First-principles data

HSE06 run on BiCa5F10LiS2 (I4mm) finished: calculated lowest direct bandgap = 1.18 eV
HSE06 run on VF4 (C2/c) finished: calculated band gap = 3.1 eV
r²SCAN run on La6RhGe2 (lanthanum rhodium germanide) (P-62m) finished: 5d-projected local density of states at the Fermi level per eV per lanthanum atom = 1.18, 4f-projected local density of states at the Fermi level per eV per lanthanum atom = 0.14, 4d-projected local density of states at the Fermi level per eV per rhodium atom = 0.48, 4s-projected local density of states at the Fermi level per eV per germanium atom = 0.025, 4p-projected local density of states at the Fermi level per eV per germanium atom = 0.24
GGA-PBEsol run on TiW2Mo2C5 (titanium tungsten molybdenum carbide) (P3m1) finished: minimum optical phonon frequency ω_min at the Γ point (imaginary modes negative) = 84.58 1/cm